DFT results

Formula & Space group & Theory & ρ0λ along c [10⁻¹⁶ Ω m²] \\
\hline
YZrTe & P4/nmm & PBEsol & 37.79 \\
NbZrAg & I4mm & PBEsol & 12.94 \\
MoRh₅ & P-62m & r2SCAN & 5.015 \\